Calculated properties

Task: estimate the DFT-PBEsol result for a (0001)-oriented surface of Zn$_2$Co$_3$Ge$_2$ (R-3m) (19.3 Å thick).
Answer: surface formation energy 1.53 J/m^2

Task: estimate the DFT-r2SCAN result for the (011) surface of CaPtZn (Cmcm).
Answer: surface formation energy 0.98 J/m^2